- cubic TaNbVMo (space group F-43m): r²SCAN energy above the hull (EAH) 69 meV per atom, energy of cohesion 6.25 eV/atom, density of states at the Fermi level 0.90 per eV per atom, bare electronic specific heat coefficient γ 8.48 mJ/(mol K²), theoretical density 10.6 g cm⁻³, SOC-corrected formation energy -0.082 eV/atom